First-principles data

SevenNet-0+D3(BJ) (machine-learned potential) predicts that SrPbHfTiO6 (Pmmm, no. 47) has a unit cell volume (10 atoms) of 131.0 Å³. r2SCAN+D4 gives Al2Si3O8(OH)2 (P1, no. 1) a volume of the unit cell (17 atoms) of 182.9 Å³. GGA-PBEsol predicts that NaLiSn4Cl10 (I422, no. 97) has a volume of the unit cell of 785.5 Å³, a number of atoms in the cell of 32 and a volume per atom of 24.55 Å³. HSE predicts that RhIn2 (Fm-3m, no. 225) has a cell volume of 252.2 Å³ and a number of atoms in the cell of 12.